Simulation summary

1. Y₂CuO₂ (#139), substrate: SrTiO3(001): r2SCAN epitaxial strain on SrTiO₃(001) (best simple match) 1.1 %, in-plane strain for the best match to the SrTiO₃(001) substrate without symmetry breaking 1.1 %, ε_misfit for the best simple lattice match to SrTiO₃(001) without symmetry breaking 1.1 %, minimum matching area on SrTiO₃(001) within 2% lattice mismatch 15 Å²